Computed values

crystal	space group	case	method	chemical isomer shift of Ru relative to ruthenium metal [mm/s]	signed quadrupole coupling constant (QCC) of Ru [mm/s]	main component V$_{zz}$ of the EFG tensor at Ru [×10²¹ V/m²]	EFG asymmetry (Ru)
RuTa$_8$W$_2$	No. 12	ruthenium-99 Mössbauer spectra	r2SCAN	0.01	0.17	2.24	0.30
InLa$_5$Ru	No. 123	ruthenium-99 Mössbauer spectra	r2SCAN	0.17	-0.19	-2.51	0.00
Br$_6$KRu	No. 216	ruthenium-99 Mössbauer spectra	r2SCAN+rVV10	-0.28	0.00	0.014	0.00
CMnRu$_2$Sc	No. 123	ruthenium-99 Mössbauer spectra	r2SCAN	-0.27	-0.49	-6.35	0.39